intermetallic MnCuIn2 (P4/mmm, no. 123) was studied in hybrid DFT (HSE06) (remark: doubtful: it relaxed to a cell whose proportions differ from the given one's by over 8%), where its longitudinal wave speed cL in a polycrystal equals 3.179 km/s, its transverse elastic wave velocity in the polycrystal equals 1.292 km/s and its ΘD (elastic) equals 163.9 K.
Within DFT (PBEsol), intermetallic Ta3Co3Rh2 (Amm2, no. 38) is found to have a longitudinal wave speed cL in a polycrystal of 5.082 km/s, a transverse elastic wave velocity in the polycrystal of 2.381 km/s and a ΘD (elastic) of 333.8 K.
intermetallic W3Cr (Pm-3n, no. 223) was studied in DFT (r2SCAN), where its longitudinal wave speed cL in a polycrystal equals 5.504 km/s, its transverse elastic wave velocity in the polycrystal equals 2.974 km/s and its ΘD (elastic) equals 400.5 K.
intermetallic PdCu4Sn (F-43m, no. 216) was studied in PET-OMat-S (machine-learned potential), where its longitudinal wave speed cL in a polycrystal equals 4.110 km/s, its transverse elastic wave velocity in the polycrystal equals 1.776 km/s and its ΘD (elastic) equals 247.3 K.